Computed values

formula	theory	interface energy [J/m²]
NiSi–Si(110) interface	DFT (r2SCAN)	1.32
Tm–AlAs(001) interface	DFT (r2SCAN)	-1.93
PdCu on H-terminated diamond(001)	DFT (r2SCAN)	1.64
Er–ZnTe(001) interface	DFT (r2SCAN)	-1.71
LaC2 on 3C-SiC(001)	DFT (r2SCAN)	1.74
Cr–CdS(10-10) interface	DFT (r2SCAN)	1.07
CrB on β-Ga2O3(010)	DFT (r2SCAN)	2.53
Ta₂Co–H-terminated diamond(111) interface	DFT (r2SCAN)	1.64
VPt₃–O-terminated diamond(110) interface	DFT (r2SCAN)	-0.23
Rh2Si on InAs(001)	DFT (r2SCAN)	1.11
Ti₅Si₃–InGaAs₂(110) interface	DFT (r2SCAN)	0.70
TiSi₂–BAs(110) interface	DFT (r2SCAN)	1.04
LaSn₃–ZnO(000-1) interface	DFT (r2SCAN)	-1.82
CoSi₂–Si(001) interface, with interfacial Al	DFT (r2SCAN)	1.18
Cu–ZnS(001) interface	DFT (r2SCAN)	1.05
Rh3Se8 on GaN(000-1)	DFT (r2SCAN)	1.52